Au-Ti-Al compound Au2TiAl [P4/mmm, no. 123] / r2SCAN / g(EF): 0.47 per eV per atom
Cu2ZnSnSeS3 [P1] / GW (G0W0 from r²SCAN) / quasi-particle pole strength at the valence band top: 0.68 / Z factor at the conduction band edge: 0.74
Nb(PF6)F4 [P-1] / r2SCAN / electronic band gap at the r2SCAN level without SOC: 5.18 eV
cadmium plutonium chloride (CdPuCl6) [C2/m, no. 12] / r²SCAN+rVV10 / enthalpy of formation: -1.83 eV per atom
bixbyite In2O3, Ga_In–F_i complex / r2SCAN (remark: Ga_In–F_i can rearrange into a lower defect; F_i can rearrange into a lower defect) / Eb for Ga_In^{0} + F_i^{0} ⇌ (Ga_In-F_i)^{0} (positive = bound): 0.37 eV / Eb for Ga_In^{0} + F_i^{-} ⇌ (Ga_In-F_i)^{-} (positive = bound): 0.16 eV
ordered BaSe0.5S0.5 [R-3m, no. 166], V_Ba / r²SCAN+rVV10 with HSE06 band edges (remark: further charges may be stable) / unpaired electron count at charge +4: 0.00 / unpaired electron count at charge +2: 0.00 / unpaired electron count at charge -1: 1 / unpaired electron count at charge -2: 0.00
HfO2, Co migration by the interstitial mechanism, polar orthorhombic, charge +3 / HSE06 (remark: At the highest saddle the closed shell isn't the lowest electronic state; If the spin changes on the way, to 4 unpaired electrons, the barrier in r2SCAN could be as low as 2.86 eV; If the spin changes on the way, to 4 unpaired electrons, the barrier in HSE06 could be as low as 2.84 eV; If the spin changes on the way, to 2 unpaired electrons, the barrier in r2SCAN in the smaller cell could be as low as 3.11 eV; this method missed its lab check) / [0 0 1] migration barrier: 3.81 eV
Ba2LaCr2TaO8 [P4/mmm] / r²SCAN+U / size of the spin moment per chromium atom with spin-orbit interaction included: 2.81 Bohr magnetons
AlAsO3 [R-3], at 300 K / r²SCAN+rVV10 / lattice thermal conductivity (kL): 38 W m⁻¹ K⁻¹ / lattice contribution to thermal conductivity in the isotopically pure limit: 38 W m⁻¹ K⁻¹ / lattice thermal conductivity κL for 100 nm grains: 15 W m⁻¹ K⁻¹ / lattice thermal diffusivity αL: 16 mm²/s / volumetric heat capacity at constant volume: 2.32 MJ/(m³ K) / heat-capacity-weighted anharmonic phonon linewidth as a percentage of frequency: 0.89
mercury phosphide (HgP2) [P43212, no. 96] / r2SCAN / NN P–P separation: 2.17 Å / dNN(Hg–P): 2.51 Å
CuGeAsSe [R3m, no. 160] / r²SCANh / mass density: 5.58 g/cm³ / formation energy ΔEcp relative to the most competing phases: -10 meV atom⁻¹
molybdenum aluminum carbide (Mo3Al2C) [P4132, no. 213], uniaxially strained by -1.6% along [111] / r2SCAN / DOS within ~0.4 eV of EF: 0.618 states/eV per atom / strain energy Es: 3.308 meV atom⁻¹ / uniaxial stress (tension positive): -5.179 GPa